DFT results

crystal; space group; case; method; thermopower at 900 K for a doping level of 1e+18 cm⁻³ [μV/K]; thermopower at 900 K for a doping level of 1e+19 cm⁻³ [μV/K]; thermopower at 900 K for a doping level of 1e+20 cm⁻³ [μV/K]; thermopower at 900 K for a doping level of 1e+21 cm⁻³ [μV/K]
Mg3Sn(CO3)4; R32; n-type conduction; HSE06 with spin–orbit coupling; -750; -551; -354; -166